Calculated properties

When CdGe2O5 (P-1) (at 300 K) is calculated with r2SCAN meta-GGA, the frequency below which heat is carried (50%) is 62 cm-1 and the frequency below which heat is carried (90%) is 284 cm-1.
When BaCaGa4O8 (Imm2) (at 600 K) is calculated with r2SCAN meta-GGA, the frequency below which heat is carried (50%) is 49 cm-1 and the frequency below which heat is carried (90%) is 244 cm-1.
We ran r2SCAN meta-GGA on TmBi2O4Cl (P4/mmm) (at 300 K) and found that its frequency below which heat is carried (50%) is 61 cm-1 and its frequency below which heat is carried (90%) is 314 cm-1.
We ran r2SCAN+U on Zn2MnTeO6 (C2/c) (at 600 K) and found that its frequency below which heat is carried (50%) is 51 cm-1 and its frequency below which heat is carried (90%) is 119 cm-1.
We ran r2SCAN+rVV10 on Ba2Cs3Se6U (C2/m) (at 300 K) and found that its frequency below which heat is carried (50%) is 28 cm-1 and its frequency below which heat is carried (90%) is 82 cm-1.
When LuSe2Tl (R-3m) (at 600 K) is calculated with r2SCAN+rVV10, the frequency below which heat is carried (50%) is 38 cm-1 and the frequency below which heat is carried (90%) is 145 cm-1.
We ran r2SCAN meta-GGA on BO6Sc3 (Cmc2_1) (at 300 K) and found that its frequency below which heat is carried (50%) is 89 cm-1 and its frequency below which heat is carried (90%) is 281 cm-1.
When Cl3La4NS3 (P6_3mc) (at 300 K) is calculated with r2SCAN meta-GGA, the frequency below which heat is carried (50%) is 32 cm-1 and the frequency below which heat is carried (90%) is 220 cm-1.
When Br6K3V (R-3c) (at 300 K) is calculated with r2SCAN+U+rVV10, the frequency below which heat is carried (50%) is 22 cm-1 and the frequency below which heat is carried (90%) is 69 cm-1.
When Ca4SSeTe2 (P2/m) (at 600 K) is calculated with r2SCAN+rVV10, the frequency below which heat is carried (50%) is 43 cm-1 and the frequency below which heat is carried (90%) is 112 cm-1.
When B2Pd5 (C2/c) (at 300 K) is calculated with r2SCAN meta-GGA, the frequency below which heat is carried (50%) is 60 cm-1 and the frequency below which heat is carried (90%) is 154 cm-1.
When cubic spinel CdCr2O4 (at 600 K) is calculated with r2SCAN+U, the frequency below which heat is carried (50%) is 80 cm-1 and the frequency below which heat is carried (90%) is 283 cm-1.